SevenNet-0+D3(BJ) (machine-learned potential) predicts that ScOCl (scandium oxide chloride) (Pmmn) has a unit cell volume of 109.2 Å³ and a number of atoms in the cell of 6. DFT-PBE predicts that Mn2Au (P6222) has a unit cell volume (9 atoms) of 138.0 Å³ and a volume per atom of 15.33 Å³. DFT-r2SCAN predicts that IrSiTe (P21/c) has a conventional cell volume of 233.3 Å³ and a number of atoms in the cell of 12. DFT-PBEsol gives TiRu3 (Imm2) a cell volume V of 109.9 Å³ and a number of atoms in the cell of 8. r2SCAN+rVV10 predicts that Ca3SbP (Pm-3m) has a cell volume of 153.5 Å³ and a number of atoms in the cell of 5. PET-OMat-S (machine-learned potential) predicts that NiCo2Ge2 (Pmma) has a conventional cell volume (10 atoms) of 126.7 Å³. DFT-r2SCAN predicts that Co3Cu4 (I4mm) has a unit cell volume (Z = 2) of 157.7 Å³. DFT-r2SCAN predicts that ScInO3 (P2/m) has a cell volume V of 199.4 Å³ and a number of atoms in the cell of 10. SOGGA gives HgMgSeTe (P3m1) a unit-cell volume of 244.0 Å³ and a number of atoms in the cell of 8. r2SCAN+U predicts that Cu2ThO4 (I41/a) has a volume of the unit cell of 334.0 Å³ and a number of atoms in the cell of 28. DFT-r2SCAN predicts that MgAgIn2 (R-3m) has a unit cell volume (hexagonal axes) of 263.4 Å³, a number of formula units Z of 3 and a volume per atom of 21.95 Å³. r2SCAN+rVV10 predicts that InTa2Se4 (Imm2) has a conventional cell volume (14 atoms) of 340.9 Å³ and a volume per atom of 24.35 Å³. SOGGA predicts that CaMgAgEu (F-43m) (remark: not the ground state) has a volume of the unit cell (Z = 4) of 431.2 Å³ and a volume per atom of 26.95 Å³. PET-OMat-S (machine-learned potential) gives Ba2ZnBi2 (Cmc21) a cell volume of 792.2 Å³ and a number of formula units Z of 4. DFT (LDA) predicts that Rb2HfBr6 (I4/m) has a conventional cell volume (Z = 2) of 546.9 Å³. rev-vdW-DF2 gives VSn3S7Se (P3m1) a unit cell volume (12 atoms) of 265.8 Å³. DFT-PBE predicts that Hf3Ti2NbN6 (Amm2) has a unit cell volume of 261.6 Å³ and a number of formula units Z of 2. EAM (force field) gives CoPd (P21/m) a conventional cell volume of 52.54 Å³ and a number of formula units Z of 2. DFT-r2SCAN predicts that Na4V2O7 (C2) has a conventional cell volume (Z = 2) of 392.1 Å³ and a volume per atom of 15.08 Å³. DFT-PBE gives YTiGe (P4/nmm) a conventional cell volume (Z = 2) of 126.8 Å³. PET-OMAD-S (machine-learned potential) gives alpha-AgGaO2 (R-3m) a unit cell volume (hexagonal axes, 12 atoms) of 143.2 Å³. SOGGA predicts that RaNiBr6 (R-3m) has a volume of the unit cell (hexagonal axes) of 658.7 Å³ and a number of formula units Z of 3. DFT-r2SCAN gives La4Se3SCl4 (Pm) a conventional cell volume of 301.2 Å³ and a number of atoms in the cell of 12. SevenNet-l3i5 (machine-learned potential) gives Pb6SSe2Te3 (C2) a volume of the unit cell of 771.8 Å³ and a number of atoms in the cell of 24.